Simulation summary

IrGe (space group Pnma), (110) surface, 9.0 Å film by PBEsol -> D(E) averaged from about 0.2 eV below to about 0.2 eV above E_F 0.491 states/eV per atom
NpCuTlS3 (space group No. 63) by r²SCAN -> m_h* (∥ c) 2.1 m0, m_h* along a 2.4 m0, b-axis hole mass m_h,b 13 m0